compound & symmetry & theory & result \\
\hline
Cd₂Sn₄S₃Se₃ & No. 10 & MACE-MPA-0 (machine-learned potential) & unit-cell volume 301.4 Å³; number of formula units Z 1 \\
Sc₄Ir₂PdZn & No. 166 & r2SCAN & unit cell volume (hexagonal axes) 413.8 Å³; number of formula units Z 3 \\
CdAl4Sb4Se & R3m & HSE06 & unit cell volume (hexagonal axes) 877.6 Å³; number of formula units Z 3 \\
VFe9Co2Si4 & Cmmm & r2SCAN & unit cell volume 351.0 Å³; number of formula units Z 2 \\
ordered ScSe₀.₅S₀.₅ & No. 166 & PET-OMat-S (machine-learned potential) & conventional cell volume (hexagonal axes) 230.6 Å³; number of atoms in the cell 12 \\
Cs₃Au₃P₂ & No. 166 & PBEsol+D3 & volume of the unit cell (hexagonal axes, Z = 3) 706.0 Å³; volume per atom 29.42 Å³ \\
ordered Hg₀.₅Cd₀.₅Se₀.₅Te₀.₂₅S₀.₂₅ & No. 1 & PET-OMat-S+D3(BJ) (machine-learned potential) & volume of the conventional unit cell (8 atoms) 236.3 Å³ \\
Pd13Te2 & P-1 & r2SCAN & cell volume V (Z = 1) 237.8 Å³ \\